formula	symmetry	method	remark	cell volume [Å³]	number of atoms in the cell	volume per atom [Å³]
orthorhombic PtAg3	Cmmm, orthorhombic	EAM (force field)	-	127.3	8	15.91
tetragonal MnPt4Zn	P4/mmm, tetragonal	SOGGA11	not the ground state	89.30	6	14.88